We ran LDA on Ta3Sn [Pm-3n] and found that its volume of the conventional unit cell (8 atoms) is 142.9 Å³.